Computed values

[DFT-PBEsol] Ta4Zr3W (P4/mmm): unit cell volume (Z = 1) = 150.8 Å³